First-principles data

We ran r²SCAN+rVV10 on SnIn₂ZnSb₄ [I4̄, tetragonal] and found that its volume of the conventional unit cell (Z = 2) is 525.1 Å³.
When RuCr [Pm3̄m, cubic] is calculated with BLYP, the volume of the conventional unit cell is 27.81 Å³ and the number of formula units Z is 1.